Computed values

Nb2PtPd3 (space group Pmm2) by GGA-PBEsol -> longitudinal speed of sound in a polycrystal 5.346 km/s, transverse speed of sound in a polycrystal 2.751 km/s, elastic Debye temperature 369.2 K
AlMgScY (space group F-43m) by PET-OMAD-S (machine-learned potential) -> longitudinal speed of sound in a polycrystal 5.397 km/s, transverse speed of sound in a polycrystal 3.132 km/s, elastic Debye temperature 367.9 K
Cs4Li2Na2Se3Te (space group Fmm2) by GGA-PBEsol -> longitudinal speed of sound in a polycrystal 2.776 km/s, transverse speed of sound in a polycrystal 1.516 km/s, elastic Debye temperature 158.4 K
Co2GaGe (space group Fm-3m) by MACE-MPA-0 (machine-learned potential) -> longitudinal speed of sound in a polycrystal 5.305 km/s, transverse speed of sound in a polycrystal 2.378 km/s, elastic Debye temperature 349.6 K
TiFeIrIn (space group F-43m) by PET-OMat-S (machine-learned potential) -> longitudinal speed of sound in a polycrystal 4.828 km/s, transverse speed of sound in a polycrystal 2.556 km/s, elastic Debye temperature 343.8 K
Al4AsSb3 (space group Amm2) by GGA-PBEsol -> longitudinal speed of sound in a polycrystal 4.881 km/s, transverse speed of sound in a polycrystal 2.731 km/s, elastic Debye temperature 299.2 K